[DFT-PBEsol] Mg2PbHg3Se3Te3 (Cm): V/N = 31.7 Å³ per atom
[r2SCAN+rVV10] TmSCl (Pmmn): heat of formation = -2.55 eV atom⁻¹
[PET-OMat-S (machine-learned potential)] Na2Au2Ba2TeSe3 (P1): V/N = 32.4 Å³ per atom
[r2SCAN+rVV10] C14H12CdN8S2 (C2/c): electron density-of-states effective mass = 7.8 m_e, effective DOS N_c (T = 300 K) = 5.4e+20 per cm³, ΔE to next CB = 0.04 eV, hole mass = 12 m_e, valence band DOS mass = 11 m_e, valence band effective density of states N_v at 300 K = 8.8e+20 per cm³